* BaBi2O4 (space group C2/m, #12), bismuth on the barium site: HSE06 (remark: further charges may be stable) transition level above valence band (+3/+1) 0.36 eV, transition level below conduction band (+3/+1) 3.36 eV
* CuBO2 (space group I-42d), Si on B's site: HSE06 (remark: further charges may be stable) transition level above valence band (+1/-1) 2.77 eV, transition level below conduction band (+1/-1) 0.13 eV